Computed values

| Compound | Space group | Method | Remark | Result |
|---|---|---|---|---|
| Zn2La2SiGe | P-6m2 | PET-OMat-S (machine-learned potential) | - | unit cell volume 137.9 Å³; number of atoms in the cell 6 |
| In3CdSb4 | P-43m | r²SCAN+rVV10 | - | volume of the conventional unit cell (Z = 1) 275.0 Å³ |
| Si5C3 | P-43m | WC | - | cell volume (8 atoms) 101.6 Å³; volume per atom 12.70 Å³ |
| Al4PtBaGe2 | R-3m | r2SCAN | - | unit-cell volume (hexagonal axes) 522.5 Å³; number of formula units Z 3; volume per atom 21.77 Å³ |
| nisbite (nickel diantimonide) | - | SevenNet-l3i5 (machine-learned potential) | - | volume of the conventional unit cell (6 atoms) 129.2 Å³ |
| TiCrN2 | C2/m | SevenNet-0 (machine-learned potential) | - | unit cell volume 71.25 Å³; number of atoms in the cell 8 |
| lonsdaleite (C) | P63/mmc | non-SCC DFTB+LJ (tight binding) | - | conventional cell volume (4 atoms) 23.26 Å³ |
| Be3Cu12Si4 | I-43d | r2SCAN | - | conventional cell volume (76 atoms) 849.7 Å³ |
| Zr3HfO8 | P1 | r²SCAN+rVV10 | - | conventional cell volume 134.9 Å³; number of formula units Z 1 |
| IrZrLiSi | F-43m | LDA | - | conventional cell volume 227.8 Å³; number of formula units Z 4 |
| β-silicon carbide | - | HSEsol | - | cell volume (8 atoms) 81.44 Å³ |
| Ti2Au2C | P-3m1 | r2SCAN | - | conventional cell volume (Z = 1) 73.60 Å³; volume per atom 14.72 Å³ |
| InSc4Y3N8 | Pmmm | r²SCAN+D3(BJ) | - | unit cell volume 203.4 Å³; number of formula units Z 1 |
| SrBaSbF | P4/nmm | r²SCAN+D4 | - | unit-cell volume 254.4 Å³; number of atoms in the cell 8 |
| RhIrSrSe6 | P312 | LDA | - | unit-cell volume 208.5 Å³; number of formula units Z 1 |
| MoAlCl6 | P-1 | r²SCAN+rVV10 | - | conventional cell volume 359.2 Å³; number of formula units Z 2 |
| Hf2Sn2S7Te | Cm | PET-OMAD-S (machine-learned potential) | - | cell volume 570.1 Å³; number of formula units Z 2 |
| TaVSi | Pnma | PET-OMat-S (machine-learned potential) | - | unit cell volume (Z = 4) 176.6 Å³ |
| SnYGe2 | P4/mmm | r2SCAN | - | unit cell volume (4 atoms) 87.44 Å³ |
| Cd3HgS3Se | Cm | r2SCAN | - | volume of the conventional unit cell 422.3 Å³; number of atoms in the cell 16 |
| Ir3VY2 | R-3m | r2SCAN | - | unit cell volume (hexagonal axes, 18 atoms) 319.0 Å³ |
| InCoY | C2/m | HSE06 | doubtful: it relaxed to a cell whose proportions differ from the given one's by over 8% | unit cell volume (12 atoms) 243.3 Å³ |
| Nb2PtSe6 | C2/m | r²SCAN+D3(BJ) | - | unit cell volume 396.4 Å³; number of formula units Z 2 |
| InGeSb | P213 | BEEF-vdW | - | cell volume (Z = 4) 348.2 Å³ |
| MnGeSe3 | R-3 | r²SCAN+rVV10 | - | unit cell volume (hexagonal axes, Z = 6) 683.1 Å³ |
| YZrCu2In2 | P-6m2 | PET-MAD-S 1.6 (machine-learned potential) | - | unit cell volume (Z = 1) 121.6 Å³ |
| RuBaSi | P4/nmm | r²SCAN+rVV10 | - | volume of the conventional unit cell (6 atoms) 172.2 Å³; volume per atom 28.70 Å³ |
| hexagonal lanthana | - | PW91 | - | unit-cell volume (5 atoms) 83.49 Å³ |
| BAs | P63/mmc | LDA | - | unit cell volume (Z = 2) 70.22 Å³ |
| In2GaAl2P5 | I-4m2 | GFN1-xTB (tight binding) | - | volume of the unit cell 468.4 Å³; number of atoms in the cell 20 |
| GaAsSSe3 | P1 | optB88-vdW | - | volume of the unit cell 158.0 Å³; number of atoms in the cell 6 |
| TiZrHf2S8 | P2/m | r²SCAN+D3(BJ) | - | conventional cell volume (12 atoms) 260.0 Å³ |